formula & space group & method & remark & result \\
\hline
Rb2LaBiTe2S2 & P2/m & DFT (LDA) & - & unit cell volume (8 atoms) 267.0 Å³ \\
Ti3Si5 & P-62m & DFT (r2SCAN) & - & cell volume V 113.9 Å³; number of formula units Z 1 \\
2H-WTe$_{2}$ & P6$_{3}$/mmc & rev-vdW-DF2 & - & volume of the unit cell (6 atoms) 152.9 Å³ \\
CsNa$_{2}$TaSe$_{3}$S & Cm & SevenNet-0+D3(BJ) (machine-learned potential) & doubtful: it relaxed to a cell whose proportions differ from the given one's by over 8% & cell volume (16 atoms) 468.5 Å³ \\